Compound; Symmetry; Functional; Result
BaRh2In; P63/mmc; r2SCAN; unit-cell volume (Z = 2) 207.5 Å³
Ga3O3(AsO4); R3m; r²SCANh; "unit-cell volume (hexagonal axes) 377.8 Å³; number of formula units Z 3; volume per atom 11.45 Å³"
Zr2V3W4Mo; Cmm2; MACE-MPA-0 (machine-learned potential); "unit-cell volume (20 atoms) 328.9 Å³; volume per atom 16.45 Å³"
Pb2CdBr6; P-31m; LDA; "unit-cell volume 269.8 Å³; number of formula units Z 1; volume per atom 29.98 Å³"
AgPbBr3; Pm; MACE-MPA-0 (machine-learned potential); "unit-cell volume (Z = 1) 193.2 Å³; volume per atom 38.64 Å³"
Pb2Ti4O9ClF; Cm; AM05+U; unit-cell volume (34 atoms) 472.7 Å³
LiNbS3; R-3; PBEsol; unit-cell volume (hexagonal axes, Z = 6) 566.7 Å³
TaB6; P-3m1; r2SCAN; "unit-cell volume 229.0 Å³; number of atoms in the cell 28; volume per atom 8.180 Å³"
La3Mg2SbO9; P21/c; r2SCAN; "unit-cell volume 761.4 Å³; number of formula units Z 4"
Zr2O; P-3m1; LDA; "unit-cell volume 46.13 Å³; number of formula units Z 1; volume per atom 15.38 Å³"
Zr3N2S; P63/mmc; r2SCAN; "unit-cell volume (Z = 2) 165.9 Å³; volume per atom 13.82 Å³"
Lu2O2S (lutetium oxysulfide); P-3m1; PBE; unit-cell volume (Z = 1) 78.79 Å³
ordered In0.5GaAl0.5S3; Cm; MACE-MPA-0+D3(BJ) (machine-learned potential); unit-cell volume (20 atoms) 401.5 Å³
Mg5NiO6; C2/m; r²SCAN+rVV10; "unit-cell volume 220.1 Å³; number of formula units Z 2"
ordered In0.25Ga0.75Se; P21/m; PBE+D3(BJ); "unit-cell volume (16 atoms) 411.6 Å³; volume per atom 25.72 Å³"
Ta7Ir; I4/mmm; SevenNet-0 (machine-learned potential); "unit-cell volume 282.1 Å³; number of formula units Z 2"
Mg7Tl5; Cmmm; r²SCAN+rVV10; "unit-cell volume 557.5 Å³; number of atoms in the cell 24"
Ti6GaSbH2; I4/mmm; r2SCAN; "unit-cell volume 276.0 Å³; number of atoms in the cell 20"
gamma-magnesium orthogermanate; -; HSEsol; "unit-cell volume (56 atoms) 549.4 Å³; volume per atom 9.811 Å³"
Zr3GeO8; I-42m; PBEsol; "unit-cell volume 260.7 Å³; number of atoms in the cell 24; volume per atom 10.86 Å³"
LaBiNb2O8; P2; r2SCAN; "unit-cell volume 162.0 Å³; number of atoms in the cell 12"
SrBi2Nb2O9 (strontium bismuth niobate); Cmc21; B3LYP; unit-cell volume (Z = 4) 818.7 Å³
B5N2PAs2; R3m; MACE-MPA-0 (machine-learned potential); unit-cell volume (hexagonal axes, Z = 3) 305.3 Å³
Zn2SSe; Cm; Stillinger-Weber (force field); "unit-cell volume 343.0 Å³; number of formula units Z 4"